Calculated properties

With DFT-PBE, we obtain for Th7Fe3 (P63mc) a net magnetic moment of 0.00 μB/formula unit.
With DFT-r2SCAN, we obtain for Co3P (Pnma) a total spin moment of 3.51 μB/formula unit.
Calculations on Zr8Te (P-6m2) with DFT-r2SCAN yield a magnetic moment per formula unit of 1.21 μB.
With r²SCAN+rVV10, we obtain for Pd2IrTe4 (R-3m) a total spin moment of 0.00 μB per formula unit.